DFT results

triclinic silver copper indium telluride (AgCu₃In₄Te₈) (P1, triclinic) / r²SCAN+rVV10 and r²SCAN (remark: signs depend on the cell's orientation) / piezoelectric stress coefficient (e31): 0.00 C/m² / piezoelectric stress coefficient (e32): 0.00 C/m² / piezoelectric stress coefficient (e33): 0.00 C/m² / piezoelectric stress coefficient (e34): 0.00 C/m² / piezoelectric stress coefficient (e35): -0.04 C/m² / piezoelectric stress coefficient (e36): -0.01 C/m²
cubic W₂CrMn intermetallic (Fm-3m, cubic), cell parameters taken from Nb₂CrMn / hybrid DFT (HSE06) / net moment: 0.53 μB/atom
rhombohedral lead hafnium zirconium oxide (Pb₂HfZrO₆) (R3, rhombohedral) / DFT (r2SCAN) / volume: 14.4 Å³/atom
amorphous As17Sb13Se44Te26 / r²SCAN+rVV10 (remark: a learned potential made the glass) / harmonic heat capacity (500 K): 0.255 J/(g K) / harmonic heat capacity (600 K): 0.256 J/(g K)
cubic rubidium sodium cobalt hydride (Rb₂NaCoH₆) (Fm-3m, cubic) / r²SCAN shifted to the HSE06 gap / onset of direct absorption at 10 per μm: 5.56 eV / direct absorption at 589 nm: 0.00 per μm / efficiency of an ideal solar cell 0.5 μm thick by direct absorption: 0.0 %
monoclinic copper gallium telluride (Cu₂Ga₄Te₇) (C2, monoclinic) / r²SCAN+rVV10 / bulk modulus: 44 GPa
monoclinic VB₂O₄ (C2/c, monoclinic) / r²SCAN+U and HSE06 / strongest infrared line: 1007 cm-1 / strongest infrared line's intensity: 1860 km/mol / total infrared intensity: 6224 km/mol / highest polar longitudinal frequency: 1220 cm-1
rhombohedral Zr₂ZnGa₃ intermetallic (R-3m, rhombohedral), neutral Zr vacancy defect, 24-site supercell, all Δμ = 0 relative to the elemental phases / BEEF-vdW (remark: doubtful: it includes the strain energy of another functional's geometry) / defect formation energy: 2.17 eV